DFT results

1. AgLuSe2 [P3m1]: r²SCAN+rVV10 ρ_calc 7.31 g/cm^3, signed distance to the hull of all other phases (positive above) 28 meV atom⁻¹, cohesive energy 4.62 eV atom⁻¹; vs lab value: AgLuSe2 (orthorhombic, AgErSe2 type, P212121): density 7.64 g/cm³ (X-ray density)
2. MoBO₄ [I4₁/amd, tetragonal]: r²SCAN+U ρ_calc 5.33 g/cm^3, signed distance to the hull of all other phases (positive above) 39 meV atom⁻¹
3. Pt₂ZrSc [Fm3̄m, cubic]: GGA-PBE ρ_calc 11.82 g/cm^3, signed distance to the hull of all other phases (positive above) 91 meV atom⁻¹, cohesive energy 6.42 eV atom⁻¹, DOS at EF 0.92 per eV per atom
4. NiDy₂As₂ [R3̄m, rhombohedral]: r²SCAN ρ_calc 8.68 g/cm^3, signed distance to the hull of all other phases (positive above) 24 meV atom⁻¹, DOS at EF 0.18 per eV per atom
5. CuAgCs₂F₆ [Fm3̄m, cubic]: r²SCAN ρ_calc 5.61 g/cm^3, cohesive energy 3.58 eV atom⁻¹
6. SnAg₂Au [P3̄m1, trigonal]: GGA-PBEsol ρ_calc 11.76 g/cm^3, nearest-neighbor distance averaged over all atoms 2.866 Å, unit-cell parameter a 3.068 Å, lattice constant c 9.206 Å, avg. NN distance at the Sn site (12 neighbors) 3.025 Å
7. Fe₂Sr₂O₅ [Pmmm, orthorhombic]: r²SCAN ρ_calc 5.34 g/cm^3, cohesive energy 5.34 eV atom⁻¹, DOS at EF 0.144 per eV per atom
8. Hf2Co [I4/mcm]: GGA-PBE ρ_calc 12.74 g/cm^3, cohesive energy 6.24 eV atom⁻¹, DOS at EF 1.09 per eV per atom
9. HgCdS2 [P3m1]: r²SCAN+rVV10 ρ_calc 6.18 g/cm^3, signed distance to the hull of all other phases (positive above) 25 meV atom⁻¹, cohesive energy 2.55 eV atom⁻¹
10. Bi₂Mn₂Ba [I4/mmm, tetragonal]: r²SCAN ρ_calc 7.36 g/cm^3, cohesive energy 3.16 eV atom⁻¹
11. Al₂MgAs₂Te₂ [P3̄m1, trigonal]: r²SCAN+rVV10 ρ_calc 4.37 g/cm^3, signed distance to the hull of all other phases (positive above) 92 meV atom⁻¹, cohesive energy 3.48 eV atom⁻¹, DOS at EF 0.02 per eV per atom
12. Fe₂GdH₆ [F4̄3m, cubic]: r²SCAN ρ_calc 6.31 g/cm^3, signed distance to the hull of all other phases (positive above) 76 meV atom⁻¹, cohesive energy 3.26 eV atom⁻¹
13. BiMoO4(IO3) [P3]: vdW-DF-cx ρ_calc 5.81 g/cm^3
14. CoGeP [F4̄3m, cubic]: r²SCAN ρ_calc 6.56 g/cm^3, signed distance to the hull of all other phases (positive above) 265 meV atom⁻¹, cohesive energy 4.07 eV atom⁻¹, DOS at EF 0.38 per eV per atom
15. CsScIn4Te8 [C2/m]: r²SCAN+rVV10 ρ_calc 5.66 g/cm^3, cohesive energy 3.26 eV atom⁻¹
16. Cr₃Na₅O₈ [C2, monoclinic]: r²SCAN+U ρ_calc 4.00 g/cm^3, signed distance to the hull of all other phases (positive above) 97 meV atom⁻¹